Computed values

At the GGA-PBEsol level, HfPb2GeO8 (Cmm2, orthorhombic) shows a shear modulus (Hill average) of 75.79 GPa, a Young's modulus (Hill average) of 198.8 GPa, a Poisson's ratio (Hill average) of 0.312, a longitudinal speed of sound in a polycrystal of 5.602 km/s and a transverse speed of sound in a polycrystal of 2.930 km/s.
According to MACE-MPA-0 (machine-learned potential), Ta3Nb2Fe (Cmmm, orthorhombic) has a shear modulus (Hill average) of 58.37 GPa, a Young's modulus (Hill average) of 160.3 GPa, a Poisson's ratio (Hill average) of 0.373, a longitudinal speed of sound in a polycrystal of 4.755 km/s, a transverse speed of sound in a polycrystal of 2.141 km/s and an elastic Debye temperature of 279.3 K.
According to PET-OMAD-S (machine-learned potential), YSc4GaN6 (P-3m1, trigonal) has a shear modulus (Hill average) of 115.1 GPa, a Young's modulus (Hill average) of 288.4 GPa, an elastic constant C11 of 378.5 GPa, an elastic constant C12 of 117.8 GPa, an elastic constant C13 of 91.29 GPa and an elastic constant C33 of 393.6 GPa.
At the SevenNet-0 (machine-learned potential) level, Hg5ZnSeSTe4 (P3m1, trigonal) (1/1 superlattice) shows a shear modulus (Hill average) of 8.32 GPa, a Young's modulus (Hill average) of 23.16 GPa, an elastic constant C11 of 45.89 GPa, an elastic constant C12 of 28.22 GPa, an elastic constant C13 of 28.63 GPa and an elastic constant C33 of 62.50 GPa.
At the GGA-PBEsol level, TiRuGe (P63/mmc, hexagonal) shows a shear modulus (Hill average) of 44.93 GPa, a Young's modulus (Hill average) of 125.5 GPa, an elastic constant C11 of 325.6 GPa, an elastic constant C12 of 217.3 GPa, an elastic constant C13 of 112.9 GPa and an elastic constant C33 of 307.1 GPa.
At the r²SCAN level, AlBN2 (Pmn21, orthorhombic) shows a shear modulus (Hill average) of 174.9 GPa, a Young's modulus (Hill average) of 430.2 GPa, a Poisson's ratio (Hill average) of 0.230, a Vickers hardness (empirical estimate) of 26.41 GPa and a longitudinal speed of sound in a polycrystal of 12.10 km/s.
At the MACE-MPA-0 (machine-learned potential) level, Mg2PtPd (P4/mmm) (remark: doubtful: it relaxed to a cell whose proportions differ from the given one's by over 8%) shows a shear modulus (Hill average) of 26.18 GPa, a Young's modulus (Hill average) of 72.24 GPa, an elastic constant C11 of 105.5 GPa, an elastic constant C12 of 97.78 GPa, an elastic constant C13 of 96.01 GPa and an elastic constant C33 of 109.2 GPa.
At the PET-OMat-S+D3(BJ) (machine-learned potential) level, ZrSn2S6 (P-31m) (P-31m order with 33% unlike pairs) shows a shear modulus (Hill average) of 24.10 GPa, a Young's modulus (Hill average) of 60.45 GPa, an elastic constant C11 of 129.0 GPa, an elastic constant C12 of 36.65 GPa, an elastic constant C13 of 15.62 GPa and an elastic constant C33 of 40.38 GPa.